DFT results

* Ca4MgTe4S (Immm): revTPSS (remark: doubtful: it includes the strain energy of another functional's geometry) energy of mixing from Ca4MgS5 and Ca4MgTe5 in the Immm structure 32.86 meV/atom
* Fe2AlGa3 (C2): DFT (PBEsol) net magnetic moment 0.00 μB/atom
* Ba2HfTiO6 (P4mm), Ba vacancy, in the growth that favours it most: r2SCAN with HSE06 band edges formation energy with Fermi level in mid gap 0.89 eV
* WMgSrRaO6 (F-43m): r2SCAN shifted to the HSE06 gap refractive index at long wavelengths 2.07, electronic permittivity 4.30, refractive index at 589 nm 2.13, Abbe number 27, onset of direct absorption at 1 per μm 4.63 eV, calculated onset above band gap 0.29 eV